crystal	symmetry	case	method	remark	result
Ni2PtY6	Immm	-	r²SCAN	-	superconducting coherence length in the clean limit 248 nm; intrinsic London penetration depth calculated with r²SCAN 155 nm; λ⟨ω²⟩ (r2SCAN) 76 meV²; logarithmic average phonon frequency ω_log in r2SCAN 10.0 meV
AgGaNSr2	P2_1/m	-	r²SCAN	-	Ga–N nearest-neighbor distance 1.88 Å; Sr–N nearest-neighbor distance 2.56 Å; Ag–Ga nearest-neighbor distance 2.61 Å
Ge2PtRh	Pmn2_1	-	r²SCAN	-	V/N 15.7 Å^3/atom
Ti4Ru5Al	P4/mmm	-	PBEsol+DMFT	-	largest long-lived d-shell local moment in the paramagnetic state 0.047 μ_B; largest instantaneous d-shell magnetic moment 1.561 μ_B; mass enhancement m*/m 1.094
AgLaSi	I4_1md	cell parameters taken from LaZnSi	MACE-MPA-0 (machine-learned potential)	-	lowest optical-branch frequency at the BZ center (negative for an imaginary mode) 78.31 cm^-1
Rb2Se3O7	P-1	-	HSE06	-	computed smallest direct gap 5.28 eV; computed SOC-corrected band gap 5.20 eV
Pd2SiZn	Cmcm	-	r²SCAN	-	K_0 150 GPa
PdPt4Se8	R-3m	-	r²SCAN	-	DOS(E_F) (with SOC) 0.16 per eV per atom
PtBi on ZnO(0001)	-	-	r²SCAN with HSE06 band edges	this method failed its lab check	n-type Schottky barrier height -0.75 eV; p-type Schottky barrier height 3.25 eV
CuGaMg2Se4	I-42m	antisite Mg on the Ga sublattice	r²SCAN with HSE06 band edges	further charges may be stable	(0/1−) acceptor level above the valence band 0.51 eV; (0/1−) acceptor level below the conduction band 1.70 eV
Li2SnF6	P312	-	MACE-MPA-0 (machine-learned potential)	-	V/N 12.2 Å^3/atom
CdHg2MgS4 (001) surface	I-42m	-	r²SCAN	-	surface energy σ 0.23 J/m2